{"compound": "BiRuSe", "space_group": "P21/c, #14", "method": "HSE06", "computed minimum direct energy gap [eV]": 1.01, "computed E_gap with SO coupling [eV]": 0.80, "computed spin-orbit-corrected direct band-gap energy [eV]": 0.81}
{"compound": "BiCu2O4", "space_group": "I41/a, #88", "method": "HSE06", "computed minimum direct energy gap [eV]": 1.43}
{"compound": "AlCa2GaO5", "space_group": "Ima2, #46", "method": "r2SCAN", "computed minimum direct energy gap [eV]": 3.56}
{"compound": "lithium thioantimonite", "space_group": "Pna21, #33", "method": "HSE06", "computed minimum direct energy gap [eV]": 3.25, "computed E_gap with SO coupling [eV]": 3.11, "computed spin-orbit-corrected direct band-gap energy [eV]": 3.22}